B8 BeSe; hybrid DFT (HSE06); volume of the unit cell: 58.44 Å³; number of formula units Z: 2; volume per atom: 14.61 Å³
Fe2CaC2 [I4/mmm, No. 139]; DFT (PBEsol); volume of the unit cell (10 atoms): 116.0 Å³
SnGe6C [P3m1, No. 156]; DFT (PBEsol); volume of the unit cell: 170.6 Å³; number of formula units Z: 1; volume per atom: 21.32 Å³
Cu2OSe [R-3m, No. 166]; DFT (PBE); volume of the unit cell (hexagonal axes, Z = 3): 154.7 Å³; volume per atom: 12.90 Å³
TaBa2K3O6 [C2/m, No. 12]; r2SCAN+rVV10; volume of the unit cell: 423.6 Å³; number of formula units Z: 2
CdMgO2 [R3m, No. 160]; DFT (r2SCAN); volume of the unit cell (hexagonal axes, 12 atoms): 167.4 Å³; volume per atom: 13.95 Å³
Ga6Cu2YLa [Amm2, No. 38]; hybrid DFT (HSE06); volume of the unit cell: 371.1 Å³; number of formula units Z: 2
V3C2 [P4/mbm, No. 127]; DFT-LDA; volume of the unit cell (Z = 2): 88.58 Å³; volume per atom: 8.858 Å³